Formula	Symmetry	Case	Method	Remark	net magnetization [μ_B/atom]	expt.
MnNiPd14	P4/mmm, tetragonal	-	r2SCAN	-	0.62	-
Rb6CuSi2O8	P-1, triclinic	-	r2SCAN	-	0.00	-
RbOs2O6	Fd-3m, cubic	-	r2SCAN+rVV10	in its own antiferromagnetic order	0.00	-
AgCuAl2Se4	I-42m, tetragonal	-	r2SCAN	-	0.00	-
Cu2Sb-type manganese aluminum germanide	-	-	r2SCAN	-	0.79	saturation moment per atom 0.567 μB (Cu2Sb type)
PdCrSe4	P2/m, monoclinic	-	vdW-DF-cx	-	0.41	-
manganese tetraboride	Immm, orthorhombic	[001], [100] shear strain component = +1.5%	PBEsol	-	0.10	-
MgNi2O3(O2)	Cmcm, orthorhombic	-	r2SCAN	-	0.00	-
ZrFe3Ge2	P63/mmc	-	r2SCAN	-	0.00	-
RaLaCuO2(BO3)	P4bm, tetragonal	-	r2SCAN+U	-	0.00	-
(CO2)(SO2F2)	P-42_1m, tetragonal	-	r2SCAN+rVV10	-	0.00	-
ThTa2O7	C2/m, monoclinic	-	r2SCAN+rVV10	-	0.00	-
Fe5Co4Ge	C2/m, monoclinic	-	r2SCAN	-	2.06	-
CuSc3O5	P-1, triclinic	-	r2SCAN	-	0.00	-
NiFe2Se4	C2/m, monoclinic	-	r2SCAN	-	0.00	-
Rb2AgCrCl6	P-3m1, trigonal	-	r2SCAN+U+rVV10	-	0.00	-